First-principles data

When a Ti–vacancy defect pair (Ti_Mg–V_Mg) in rock-salt magnesium monoxide is calculated with r2SCAN meta-GGA, the lowest energy found relative to the nearest pair (charge 0, 4.21 Å apart) is 0.21 eV.